TbZnSn2 in P4/nmm was studied in r2SCAN meta-GGA, where its CIELAB lightness L* equals 79, its a* value equals 0.00, its b* value equals -3 and its C* equals 3. Zr3Ir2Pd in Cmmm was studied in r2SCAN meta-GGA, where its CIELAB lightness L* equals 76, its a* value equals 6, its b* value equals 14 and its C* equals 15. tetragonal Sr2Pd4InSi3 in P-4m2, tetragonal was studied in r2SCAN meta-GGA, where its CIELAB lightness L* equals 86, its a* value equals -4, its b* value equals 11 and its C* equals 12. orthorhombic NdNiSn in Pnma, orthorhombic was studied in r2SCAN meta-GGA, where its CIELAB lightness L* equals 72, its a* value equals 2, its b* value equals -2 and its C* equals 2. tetragonal Pd4Cu3Ag in P4/mmm, tetragonal was studied in r2SCAN meta-GGA, where its CIELAB lightness L* equals 81, its a* value equals 0.00, its b* value equals 4 and its C* equals 4. Within r2SCAN+rVV10, tetragonal In4PbBi3 in I4/mcm, tetragonal is found to have a CIELAB lightness L* of 92, an a* value of -1, a b* value of 1 and a C* of 1. Ba2Pt2Al in R-3m was studied in r2SCAN+rVV10, where its CIELAB lightness L* equals 72, its a* value equals 1, its b* value equals -2 and its C* equals 2. Within r2SCAN meta-GGA, orthorhombic V2BC in Cmcm, orthorhombic is found to have a CIELAB lightness L* of 78, an a* value of 3, a b* value of 6 and a C* of 7. hexagonal Ti4GeC2As in P-6m2, hexagonal was studied in r2SCAN meta-GGA, where its CIELAB lightness L* equals 74, its a* value equals 1, its b* value equals 2 and its C* equals 2. Within r2SCAN meta-GGA, tetragonal NbRu3Ga2 in P4/mmm, tetragonal is found to have a CIELAB lightness L* of 78, an a* value of 0.00, a b* value of -1 and a C* of 1. tetragonal FePtO4 in I4_1md, tetragonal was studied in r2SCAN+U, where its CIELAB lightness L* equals 58, its a* value equals -8, its b* value equals -1 and its C* equals 8. Within r2SCAN meta-GGA, tetragonal LaTiN2 in P4/nmm, tetragonal is found to have a CIELAB lightness L* of 53, an a* value of 36, a b* value of -1 and a C* of 36. Within r2SCAN meta-GGA, orthorhombic Mg3Pt4Ge4 in Immm, orthorhombic is found to have a CIELAB lightness L* of 80, an a* value of -2, a b* value of 4 and a C* of 4. orthorhombic TiNbAl in Pnma, orthorhombic was studied in r2SCAN meta-GGA, where its CIELAB lightness L* equals 80, its a* value equals 0.00, its b* value equals 1 and its C* equals 1. orthorhombic Ni2S in Cmc2_1, orthorhombic was studied in r2SCAN meta-GGA, where its CIELAB lightness L* equals 74, its a* value equals 1, its b* value equals -3 and its C* equals 3. Within r2SCAN meta-GGA, monoclinic La3Cu4Ge2 in C2/m, monoclinic is found to have a CIELAB lightness L* of 73, an a* value of 4, a b* value of 5 and a C* of 6. Cr2AsSe in P-6m2 was studied in r2SCAN meta-GGA, where its CIELAB lightness L* equals 65, its a* value equals -2, its b* value equals 0.00 and its C* equals 2. ScPd2Al3 in P6/mmm was studied in r2SCAN meta-GGA, where its CIELAB lightness L* equals 69, its a* value equals 7, its b* value equals -2 and its C* equals 7. Within r2SCAN meta-GGA, tetragonal CaCoZnP in P4/nmm, tetragonal is found to have a CIELAB lightness L* of 79, an a* value of 2, a b* value of 4 and a C* of 4. orthorhombic CuCoPdS4 in Imma, orthorhombic was studied in r2SCAN meta-GGA, where its CIELAB lightness L* equals 76, its a* value equals -3, its b* value equals 3 and its C* equals 4. Within r2SCAN meta-GGA, ScRh3Si7 in R-3c is found to have a CIELAB lightness L* of 76, an a* value of 0.00, a b* value of 0.00 and a C* of 0.00. Within r2SCAN meta-GGA, tetragonal ordered Zr2Sn0.5Ge0.5 in P4/mcc, tetragonal is found to have a CIELAB lightness L* of 75, an a* value of 2, a b* value of 1 and a C* of 2. Within r2SCAN+rVV10, monoclinic Cs3PtP2 in C2/c, monoclinic is found to have a CIELAB lightness L* of 60, an a* value of -3, a b* value of 9 and a C* of 9. hexagonal Sc2Ir12Si7 in P-6, hexagonal was studied in r2SCAN meta-GGA, where its CIELAB lightness L* equals 78, its a* value equals -1, its b* value equals 3 and its C* equals 3. Within r2SCAN meta-GGA, cubic VCrMnGa in F-43m, cubic is found to have a CIELAB lightness L* of 76, an a* value of 0.00, a b* value of -5 and a C* of 5. Within r2SCAN meta-GGA, rhombohedral Nb4C3 in R3m, rhombohedral is found to have a CIELAB lightness L* of 78, an a* value of 1, a b* value of 5 and a C* of 5. hexagonal CaNi2Ge in P6_3/mmc, hexagonal was studied in r2SCAN meta-GGA, where its CIELAB lightness L* equals 72, its a* value equals 7, its b* value equals -5 and its C* equals 9. rhombohedral La2Pt6ZnB in R-3m, rhombohedral was studied in r2SCAN meta-GGA, where its CIELAB lightness L* equals 79, its a* value equals -5, its b* value equals 4 and its C* equals 6. Within r2SCAN meta-GGA, Ag8Au2Ga in C2/m is found to have a CIELAB lightness L* of 94, an a* value of -3, a b* value of 14 and a C* of 15. orthorhombic Ag3SF6 in Cmc2_1, orthorhombic was studied in r2SCAN+rVV10, where its CIELAB lightness L* equals 48, its a* value equals 2, its b* value equals -7 and its C* equals 7. Within r2SCAN meta-GGA, NpFe2Si2 in I4/mmm is found to have a CIELAB lightness L* of 74, an a* value of 3, a b* value of 2 and a C* of 4. Within r2SCAN meta-GGA, YScMn2Si2 in P4mm is found to have a CIELAB lightness L* of 75, an a* value of 0.00, a b* value of 4 and a C* of 4.